Simulation summary

CsMgScBr₆ in P312, no. 149
functional: r2SCAN+rVV10 shifted to the HSE06 gap
refractive index at 589 nm (across c): 1.78
refractive index at 589 nm (along c): 1.77

Y₁₀Si₆B in P3̄1m, no. 162
functional: r2SCAN
magnetisation: 0.015 T
spin polarisation at Fermi level: 21 %

Ca₂La₇ in P3̄1m, no. 162
functional: r2SCAN
bulk modulus: 22 GPa

ZnWO₃F₂ in Cmcm, no. 63, oxygen-on-fluorine antisite defect
functional: HSE06
transition level above valence band (+1/0): 0.51 eV
transition level below conduction band (+1/0): 4.53 eV
transition level above valence band (0/-1): 1.92 eV
transition level below conduction band (0/-1): 3.12 eV

Mg2Ag5In3 in C2/m
functional: r2SCAN
field gradient Vzz (Mg): -0.63 ×10²¹ V/m²
field gradient's asymmetry (Mg): 0.42
quadrupole coupling size (Mg): 3.03 MHz
highest NQR line (Mg): 0.879 MHz

Ba₈Bi₃SbBr₄ in R3̄m, no. 166
functional: r2SCAN+rVV10
quadrupole coupling size (Sb): 81.9 MHz
highest NQR line (Sb): 24.6 MHz

RbMgSb in P4/nmm, at 1 GPa
functional: LDA
lowest optical phonon at the zone centre (negative if imaginary): 65.35 cm⁻¹

Sc₂Ni₃Si₅ in Cmc2₁, no. 36
functional: r2SCAN
mean interband ε2 from 800 to 2500 nm: 32

ordered Ta₀.₅Nb₀.₅Se₂ in C2/m, no. 12
functional: r2SCAN+rVV10
states at the Fermi level per eV per atom of its element (Ta 5d): 1.08
states at the Fermi level per eV per atom of its element (Nb 4d): 1.41
states at the Fermi level per eV per atom of its element (Se 4p): 0.21

Ba₃Lu₄O₉ in R3, no. 146, +0.75% uniaxial strain along [1-100]
functional: PBEsol
energy relative to the unstrained cell: 0.444 meV/atom
uniaxial stress, positive in tension: 1.200 GPa

CoPt in Amm2, no. 38
functional: PET-OMat-S (machine-learned potential)
shear modulus (Hill average): 71.16 GPa
Young's modulus (Hill average): 190.3 GPa
Poisson's ratio (Hill average): 0.337
longitudinal speed of sound in a polycrystal: 4.312 km/s
transverse speed of sound in a polycrystal: 2.136 km/s
elastic Debye temperature: 299.6 K
experiment: CoPt (phase not stated): Young's modulus = 196.13 GPa (tempered after quenching, partly ordered)

Sr₂ThZrN₄ in P2/m, no. 10
functional: r2SCAN + SOC
valence spin splitting: 0.00 meV
valence spin splitting coefficient α: 0.00 eV Å
conduction spin splitting: 0.00 meV
conduction spin splitting coefficient α: 0.00 eV Å